DFT results

Crystal  Space group  Case  Theory  Magnetic ions' share of the states at the poorer edge of the gap by DMFT, taken as 0 if there is no gap or a wide band sets it [%]  Electronic heat capacity coefficient by DMFT [mJ/(mol K²)]
V₃MnFe₂  P3̄m1  double counting: fixed, bands: pbesol, kelvin: 600  PBEsol+DMFT at 600 K with a fixed double counting  0.00  76.2
Ti₂Cr₂AlC₃  P6₃/mmc  double counting: fixed, bands: r2scan, kelvin: 600  r2SCAN+DMFT at 600 K with a fixed double counting  0.00  16